Computed values

MgO6Sb2 [No. 136], temperature: 300 by Boltzmann equation in the hybrid HSE06 → mean lattice thermal conductivity at 300 K by the Boltzmann equation in HSE06 28.78 W/(m K), lattice thermal conductivity in its worst direction at 300 K by the Boltzmann equation in HSE06 27.07 W/(m K), ratio of the best direction's lattice thermal conductivity to the worst's at 300 K by the Boltzmann equation in HSE06 1.19, mean width of the phonons, as a share of their frequency, at 300 K by the Boltzmann equation in HSE06 0.74 %, share of the lattice thermal conductivity that is tunnelling between modes at 300 K by the Boltzmann equation in HSE06 0.98 %
double perovskite Ba2InO6Ta, temperature: 300 by Boltzmann equation in the hybrid HSE06 → mean lattice thermal conductivity at 300 K by the Boltzmann equation in HSE06 5.56 W/(m K), lattice thermal conductivity in its worst direction at 300 K by the Boltzmann equation in HSE06 5.56 W/(m K), ratio of the best direction's lattice thermal conductivity to the worst's at 300 K by the Boltzmann equation in HSE06 1.00, mean width of the phonons, as a share of their frequency, at 300 K by the Boltzmann equation in HSE06 2.32 %, share of the lattice thermal conductivity that is tunnelling between modes at 300 K by the Boltzmann equation in HSE06 6.91 %